Within DFT (r2SCAN), Zr2AgCu in #99 is found to have a cell volume of 74.73 Å³ and a number of atoms in the cell of 4.